Calculated properties

r2SCAN+rVV10 gives Sn₃HgSe₇ (R3̄) an elastic shear modulus of 18 GPa and an E-modulus of 47 GPa. r²SCAN predicts that ScAgSe₂(0001) surface (R3̄m) has a specific surface energy of 0.41 J/m^2. r2SCAN+rVV10 predicts that Ti(101̄1) [P6₃/mmc]/MoS₂(0001) [R3m] has a minimum atom–atom distance between film and substrate of 2.34 Å and an interface dipole potential step ΔV of -0.817 eV. HSE predicts that HgMgSi₂As₃P (P1) has a V/N of 22.9 Å3/atom. a dielectric-dependent hybrid + spin-orbit coupling gives the SrTiO₃/KNbO₃ interface, pseudomorphic on SrTiO₃(001) (remark: this method failed a lab check: barrier for electrons) a conduction band step from SrTiO₃ to KNbO₃ of -0.708 eV. HSE predicts that TiBaKF₆ (C2/c) has a calculated band gap of 3.31 eV. r²SCAN predicts that AlB2-type YB₂ (P6/mmm) has a ρλ figure of merit along the worst transport axis of 15.1 ×10⁻¹⁶ Ω m². r2SCAN+U predicts that MnCoLi₄O₆ (C2) has an E_hull of 4 meV per atom and a ρ_calc of 4.06 g/cm^3. r²SCAN gives ZnGa5Al6 (C2/m) a ρλ figure of merit along the worst transport axis of 6.88 ×10⁻¹⁶ Ω m². r²SCAN predicts that CeNCl (P4/nmm) has a Vzz(Ce) of 11.1 ×10²¹ V/m², a ηQ(Ce) of 0.00, a Vzz(N) of 0.34 ×10²¹ V/m², a ηQ(N) of 0.00, a N quadrupolar coupling constant CQ (absolute value) of 0.169 MHz and a highest nuclear quadrupole resonance frequency of nitrogen of 0.127 MHz. r²SCAN predicts that Ga₄MgBa₃ (Pmmn) has a Vzz(Mg) of 2.02 ×10²¹ V/m², a ηQ(Mg) of 0.65, a Mg quadrupolar coupling constant CQ (absolute value) of 9.74 MHz and a highest nuclear quadrupole resonance frequency of magnesium of 2.73 MHz. r2SCAN+U gives Ti₄Cr₂Ba₂O₁₃ (C2/m) an average chromium spin moment with its induced spin polarisation included of 3 Bohr magnetons.